Simulation summary

Task: estimate the r²SCAN result for Sc₃In₃Sn₄ (#38).
Answer: unit cell volume 466.0 Å³ and number of formula units Z 2

Q: What does PBE+D3(BJ) give for HfPt3SSe7 (Pm)?
A: The unit cell volume is 254.2 Å³ and the number of formula units Z is 1.

Q: What does PBEsol give for Al5AsSe4 (Immm)?
A: The unit cell volume (Z = 2) is 384.6 Å³.

Q: What does PBEsol give for Hf₂TiSiC₄ (#156)?
A: The unit cell volume is 109.5 Å³ and the number of atoms in the cell is 8.

Task: estimate the r²SCAN result for Sc6AlN7 (I4/mmm).
Answer: unit cell volume (28 atoms) 310.4 Å³

Q: What does PBEsol give for Ca₃NbCAs₂ (#187)?
A: The unit cell volume (7 atoms) is 156.5 Å³.

Q: What does r2SCAN+rVV10 give for C18H15Br2Sb (Fdd2)?
A: The unit cell volume is 3361 Å³ and the number of formula units Z is 8.

Q: What does r²SCAN give for ScGeSi (#63)?
A: The unit cell volume is 212.6 Å³, the number of atoms in the cell is 12 and the volume per atom is 17.72 Å³.

Task: estimate the r²SCAN result for Ta₈Pd (#139).
Answer: unit cell volume (Z = 2) 317.3 Å³ and volume per atom 17.63 Å³

Task: estimate the r²SCAN result for Lu₂Ru₃Pt (#166).
Answer: unit cell volume (hexagonal axes) 310.4 Å³, number of atoms in the cell 18 and volume per atom 17.25 Å³

Q: What does SevenNet-0 (machine-learned potential) give for Sr₂AlTaO₆ (#123)?
A: The unit cell volume (Z = 1) is 123.8 Å³ and the volume per atom is 12.38 Å³.

Task: estimate the r²SCAN result for BaS (#63).
Answer: unit cell volume 246.2 Å³ and number of formula units Z 4

Task: estimate the r²SCAN result for Sc₃InO₂ (#59).
Answer: unit cell volume 215.8 Å³ and number of atoms in the cell 12

Task: estimate the MACE-MPA-0 (machine-learned potential) result for Li2Al2SeS3 (C2).
Answer: unit cell volume 335.7 Å³ and number of formula units Z 2

Q: What does PBEsol give for ScMn3Pb2 (P-3m1) (remark: not the ground state)?
A: The unit cell volume (6 atoms) is 107.7 Å³ and the volume per atom is 17.95 Å³.

Task: estimate the MACE-MPA-0 (machine-learned potential) result for ordered Sc₀.₅In₀.₅N (#166).
Answer: unit cell volume (hexagonal axes) 146.0 Å³ and number of atoms in the cell 12